When the Rb-Zn-Bi compound RbZnBi (P4/nmm, No. 129) is calculated with PET-MAD-S 1.6 (machine-learned potential), the cell volume (6 atoms) is 198.7 Å³.
When the La-Au compound La₃Au₂ (P4/mbm, No. 127) is calculated with PET-OMAD-S (machine-learned potential), the cell volume is 282.7 Å³ and the number of formula units Z is 2.
When K2TiCl4 (Pbam) is calculated with r²SCAN+U, the cell volume (14 atoms) is 387.7 Å³.
When NaTl₃Cr₂V₂Cl₁₂ (P1, No. 1) is calculated with r2SCAN, the cell volume (Z = 1) is 515.4 Å³.
When HfZrS₂Se₂ (C2/m, No. 12) is calculated with rVV10, the cell volume (24 atoms) is 589.3 Å³.
When wurtzite AlSb (P63mc) is calculated with LDA, the cell volume (4 atoms) is 113.5 Å³.
We ran GFN1-xTB (tight binding) on Sn3SiGe4 (Cm) and found that its cell volume is 429.6 Å³, its number of formula units Z is 2 and its volume per atom is 26.85 Å³.
When Zr₂N (zirconium nitride) (P3̄m1, No. 164) is calculated with HSEsol, the cell volume is 48.01 Å³, the number of formula units Z is 1 and the volume per atom is 16.00 Å³.